{"formula": "ordered Na1.5Li0.5BiO3", "sg": "C2/m", "xc": "r2SCAN", "net moment [μB/atom]": 0.00}
{"formula": "Ti2PdN(11-20)", "sg": "P6_3/mmc", "case": "5.9 Å thick", "xc": "r²SCAN+D3(BJ)-ATM", "remark": "doubtful: it includes the strain energy of another functional's geometry", "surface energy [J/m2]": 2.44}
{"formula": "CsSrBrCl2", "sg": "P4/mmm", "xc": "r²SCAN+rVV10", "energy above hull [meV/atom]": 52, "cohesive energy [eV/atom]": 3.90, "density [g/cm³]": 3.29}
{"formula": "ordered Mg0.25Cd0.5Hg0.25S", "sg": "Pm", "case": "-1.2% axial strain in the [001] direction", "xc": "PBEsol", "lowest optical phonon at the zone centre (negative if imaginary) [cm⁻¹]": 29.92}
{"formula": "Cu2CdSnTe4", "sg": "I-4", "xc": "EV93", "remark": "doubtful: the gap is so narrow that the bands may be crossed or inverted", "calculated band gap [eV]": 0.07}
{"formula": "Rh8Ir", "sg": "I4/mmm", "xc": "r2SCAN", "states at the Fermi level per eV per atom of its element (Rh 4d)": 1.05, "states at the Fermi level per eV per atom of its element (Ir 5d)": 1.12}
{"formula": "celsian (barium aluminum silicate)", "xc": "r²SCAN shifted to the HSE06 gap", "refractive index at long wavelengths": 1.58, "electronic permittivity": 2.48, "refractive index at 589 nm": 1.59, "birefringence at long wavelengths": 0.014, "birefringence at 589 nm": 0.014, "Abbe number": 73, "lab value": "refractive index = 1.59 (celsian, at 589 nm, single value for birefringent crystal), size of the birefringence = 0.01 (celsian, at 589 nm)"}
{"formula": "Zn2GaPN4", "sg": "I-4", "case": "manganese replacing gallium", "xc": "r²SCAN, against HSE06's band edges", "defect's donor level, below the conduction-band bottom [eV]": 2.52, "defect's acceptor level, above the valence-band top [eV]": 2.02, "defect's deepest level, from the nearer band edge [eV]": 1.86, "peak of the defect's emission [eV]": 1.47, "defect's classical barrier to capture [eV]": 0.97}
{"formula": "BaYIn2", "sg": "P4/mmm", "xc": "r2SCAN", "unscreened plasma energy of free electrons [eV]": 4.14, "least unscreened plasma energy over polarisations [eV]": 3.13, "lowest plasmon [eV]": 9.81, "plasmonic quality −ε1/ε2 at 633 nm": 0.28, "sunlight absorbed by an opaque piece [%]": 43, "daylight through a 10 nm film [%]": 26}
{"formula": "Mg2CdSc6In3", "sg": "C2/m", "case": "(100)-plane biaxial strain: +1.2%", "xc": "r2SCAN", "remark": "without LO-TO splitting", "top optical phonon [cm-1]": 286}
{"formula": "Ba2FeCmO6", "sg": "Fm-3m", "xc": "r²SCAN+U", "volume [Å³/atom]": 14.4}
{"formula": "KLi3Fe(C2O4)3", "sg": "C2/c", "xc": "r²SCAN+U", "energy above hull [meV/atom]": 61, "density [g/cm³]": 2.24}